Simulation summary

Co3CuAl4 [P3m1, trigonal]; PBEsol+DMFT; electronic heat capacity coefficient γ: 43.928 mJ/(mol K²)
Ni2SnSb [Pbcm, orthorhombic]; PBEsol+DMFT; electronic heat capacity coefficient γ: 6.580 mJ/(mol K²)
Ru3Co2 [I4/mmm, tetragonal]; PBEsol+DMFT; electronic heat capacity coefficient γ: 29.135 mJ/(mol K²)
Fe2AgGa3 [P4/mmm, tetragonal], keeping the Fe2AgAl3 lattice; PBEsol+DMFT; electronic heat capacity coefficient γ: 23.688 mJ/(mol K²)
Nb2Mo2CN3 [P3m1]; PBEsol+DMFT; electronic heat capacity coefficient γ: 5.752 mJ/(mol K²)
NiSe, slab model of the (110) surface, thickness ≈ 9 Å; PBEsol+DMFT; electronic heat capacity coefficient γ: 18.016 mJ/(mol K²)
TiNb2 [Fd-3m, cubic]; PBEsol+DMFT; electronic heat capacity coefficient γ: 19.848 mJ/(mol K²)
Zr3Nb3Ir2 [Pmm2, orthorhombic], [100]–[001] shear strain: +1.12%; PBEsol+DMFT; electronic heat capacity coefficient γ: 14.152 mJ/(mol K²)
MgTaRh2 [P4/mmm]; PBEsol+DMFT; electronic heat capacity coefficient γ: 7.748 mJ/(mol K²)
BaFe2Ga5 [C2/m, monoclinic]; PBEsol+DMFT; electronic heat capacity coefficient γ: 33.128 mJ/(mol K²)
WVSi4 [P4/nmm, tetragonal]; PBEsol+DMFT; electronic heat capacity coefficient γ: 4.554 mJ/(mol K²)
YTiAg4 [Cmmm], on the lattice of YScAg4; PBEsol+DMFT; electronic heat capacity coefficient γ: 24.336 mJ/(mol K²)